## ZnEr2BaO5 in Pnma
r2SCANh results
static dielectric constant ε_0: 17.7
measured: static permittivity = 16.3 (ceramic, at 9.9 GHz)

## Zn2CdMgBa2Se6 in C2/m, +1.6% biaxial strain in the (010) plane, other dimensions held
DFT-PBEsol results
static dielectric constant ε_0: 17.0